Simulation summary

1. BeAg2I3Br (space group Cm): r2SCAN mean distance from I to its nearest neighbour 2.440 Å, mean distance from Br to its nearest neighbour 2.169 Å